First-principles data

[PBE] Zr6VTe2 (space group P-62m): unit cell volume = 195.8 Å³, number of formula units Z = 1, volume per atom = 21.76 Å³
[PBEsol] Ni5LiP (space group P4/mmm): unit cell volume = 76.62 Å³, number of formula units Z = 1
[HSE12] Hf2Se3 (space group C2/m): conventional cell volume (20 atoms) = 445.8 Å³, volume per atom = 22.29 Å³
[MN15] KLi2P (space group Fm-3m): volume of the conventional unit cell = 293.0 Å³, number of formula units Z = 4
[PET-OMat-S (machine-learned potential)] Na2K2SSe (space group P4mm): unit cell volume = 183.0 Å³, number of formula units Z = 1, volume per atom = 30.50 Å³
[r²SCAN+rVV10] Al4As2S3 (space group Pna21): cell volume V (Z = 4) = 804.6 Å³
[r²SCAN+rVV10] fluorite-type LaH2 (space group Fm-3m): volume of the unit cell = 180.0 Å³, number of atoms in the cell = 12
[r2SCAN] La6RhIr (space group P-31c): cell volume = 567.0 Å³, number of formula units Z = 2
[PET-MAD (a learned potential that was trained on r²SCAN), at its own relaxed structure and not DFT's] AlB2-type zirconium diboride: unit cell volume = 30.78 Å³, number of atoms in the cell = 3
[r2SCAN] Sr2MgRh4As3 (space group P-4m2): unit-cell volume = 187.2 Å³, number of formula units Z = 1
[r²SCAN+rVV10] Sc5AsTe5 (space group C2/m): cell volume V = 574.2 Å³, number of atoms in the cell = 22
[LDA] KHO (space group P21): unit cell volume (6 atoms) = 71.79 Å³, volume per atom = 11.96 Å³